Calculated properties

Task: estimate the DFT-r2SCAN result for Au6Zn2In (C2/m).
Answer: density of states at the Fermi level 0.28 per eV per atom

Q: What does DFT-r2SCAN give for PtPd₂Mg₅ (Pbam, orthorhombic)?
A: The density of states at the Fermi level is 0.28 per eV per atom.

Q: What does DFT-r2SCAN give for CoPuBC (P4/nmm, tetragonal)?
A: The density of states at the Fermi level is 0.70 per eV per atom.

Q: What does DFT-r2SCAN give for CuPdTiZr (P4mm, tetragonal)?
A: The density of states at the Fermi level is 0.52 per eV per atom.

Task: estimate the r²SCAN+rVV10 result for NbNiSe2 (P21/c).
Answer: density of states at the Fermi level 0.29 per eV per atom

Task: estimate the DFT-r2SCAN result for Ta₂MgN₃ (P6₃/mcm, hexagonal).
Answer: density of states at the Fermi level 0.004 per eV per atom

Task: estimate the DFT-r2SCAN result for La4Pt2O (I4/mmm).
Answer: density of states at the Fermi level 0.69 per eV per atom

Task: estimate the DFT-r2SCAN result for RhMnCrGe (F4̄3m, cubic).
Answer: density of states at the Fermi level 0.42 per eV per atom

Q: What does DFT-r2SCAN give for Ti3Zn4 (R-3)?
A: The density of states at the Fermi level is 0.56 per eV per atom.

Q: What does r²SCAN+rVV10 give for Y₅BTe₄ (I4, tetragonal)?
A: The density of states at the Fermi level is 0.40 per eV per atom.

Task: estimate the DFT-r2SCAN result for Zr2CoRu5B2 (P4/mbm).
Answer: density of states at the Fermi level 0.41 per eV per atom

Q: What does DFT-r2SCAN give for Pd8AuSn6 (R-3)?
A: The density of states at the Fermi level is 0.37 per eV per atom.

Task: estimate the DFT-r2SCAN result for CoTaB₄ (P6/mmm, hexagonal).
Answer: density of states at the Fermi level 0.17 per eV per atom

Task: estimate the DFT-r2SCAN result for CaPd6Sb (P4/mmm).
Answer: density of states at the Fermi level 0.40 per eV per atom

Task: estimate the DFT-r2SCAN result for SnY₆P₃S₂ (C2/m, monoclinic).
Answer: density of states at the Fermi level 0.26 per eV per atom

Task: estimate the DFT-r2SCAN result for RhBaOF₄ (Pbcm, orthorhombic).
Answer: density of states at the Fermi level 0.11 per eV per atom

Q: What does DFT-r2SCAN give for Ga₅Ru₆Ta (Cmmm, orthorhombic)?
A: The density of states at the Fermi level is 0.66 per eV per atom.

Task: estimate the DFT-r2SCAN result for SrCaGe4 (Immm).
Answer: density of states at the Fermi level 0.32 per eV per atom

Task: estimate the r²SCAN+rVV10 result for BiY₇Se₅ (Cmcm, orthorhombic).
Answer: density of states at the Fermi level 0.50 per eV per atom

Q: What does r²SCAN+rVV10 give for HgCu₂GeTe₃S (Cm, monoclinic)?
A: The density of states at the Fermi level is 0.016 per eV per atom.

Q: What does DFT-r2SCAN give for Ag₃GeO₄ (P4̄3n, cubic)?
A: The density of states at the Fermi level is 0.34 per eV per atom.

Q: What does DFT-r2SCAN give for Ga₃Rh₂RuZr₃ (P6̄2m, hexagonal)?
A: The density of states at the Fermi level is 0.54 per eV per atom.

Q: What does r²SCAN+rVV10 give for Bi₅La₈Sb (I4̄, tetragonal)?
A: The density of states at the Fermi level is 0.82 per eV per atom.

Task: estimate the r²SCAN+rVV10 result for La₄CaSe₅ (I4/m, tetragonal).
Answer: density of states at the Fermi level 0.48 per eV per atom